orthorhombic Ag3AsS4 (Pmn2_1)
functional: r2SCAN+rVV10
unit-cell volume (Z = 2): 348.6 Å³
volume per atom: 21.79 Å³

rhombohedral La-Rh-Hg compound La2Rh3Hg (R-3m)
functional: r²SCAN
conventional cell volume (hexagonal axes, Z = 3): 362.5 Å³
volume per atom: 20.14 Å³

Ag2MgGeS4 (I-42m)
functional: r²SCAN
unit cell volume: 358.2 Å³
number of atoms in the cell: 16

orthorhombic magnesium cadmium zinc telluride (Mg2Cd2ZnTe5) (Imm2)
functional: PBEsol
unit-cell volume (20 atoms): 650.7 Å³

wurtzite BeSe
functional: r²SCAN
cell volume V: 69.05 Å³
number of formula units Z: 2

SrPbBr2I2 (C2/m)
functional: PET-OMAD-S+D3(BJ) (machine-learned potential)
volume of the unit cell: 447.5 Å³
number of atoms in the cell: 12
volume per atom: 37.29 Å³

rhombohedral Pb26CsSe26F (R3m)
functional: HSEsol
volume of the unit cell (hexagonal axes, 162 atoms): 4609 Å³
volume per atom: 28.45 Å³

K2MoO3S (C2/m)
functional: r²SCAN
volume of the conventional unit cell: 571.8 Å³
number of atoms in the cell: 28

monoclinic KSiB3 (Cm)
functional: r2SCAN+rVV10
cell volume (40 atoms): 506.4 Å³

La2PTe (R3m)
functional: PBEsol
unit-cell volume (hexagonal axes): 356.1 Å³
number of formula units Z: 3

orthorhombic ordered Hf0.2Zr0.8 (Immm)
functional: rev-vdW-DF2
unit cell volume: 227.9 Å³
number of atoms in the cell: 10

rhombohedral YMg2PO6 (R3)
functional: SevenNet-l3i5 (machine-learned potential)
unit cell volume (hexagonal axes): 318.1 Å³
number of atoms in the cell: 30

tetragonal Ni-Zn compound NiZn3 (I4/mmm)
functional: rMS-RPBEl
cell volume: 101.8 Å³
number of formula units Z: 2

NiInTaSe3 (P21/m)
functional: r²SCAN
unit cell volume: 272.4 Å³
number of atoms in the cell: 12
volume per atom: 22.70 Å³

tetragonal strontium aluminum niobium oxide (Sr2AlNbO6) (P4/mmm)
functional: SevenNet-l3i5 (machine-learned potential)
cell volume: 125.0 Å³
number of atoms in the cell: 10

rhombohedral barium phosphide (Ba5P3) (R-3m)
functional: r2SCAN+rVV10
unit cell volume (hexagonal axes): 1082 Å³
number of formula units Z: 3